Calculated properties

Task: estimate the DFT-PBE result for Sn2SbAuSe5 [#156].
Answer: unit cell volume 236.1 Å³, number of atoms in the cell 9 and volume per atom 26.23 Å³

Task: estimate the DFT-PBEsol result for Mg6ZnAl [#200].
Answer: unit-cell volume (Z = 1) 162.5 Å³